DFT results

Compound, Space group, Case, Method, Remark, Minimum optical phonon frequency ω_min at the Γ point (imaginary modes negative) [1/cm]
VMo2O8, No. 164, -, MACE-MPA-0 (machine-learned potential), doubtful: it relaxed to a cell whose proportions differ from the given one's by over 8%, 37.72
ZrTa, No. 129, -, HSE06, -, 103.6
hcp ruthenium metal, No. 194, +3% uniaxial strain along [11-20], rev-vdW-DF2, -, 191.4
YScIn2N4, No. 99, +1% biaxial strain in the (001) plane, HSE06, doubtful: two programs disagree under PBEsol, 96.83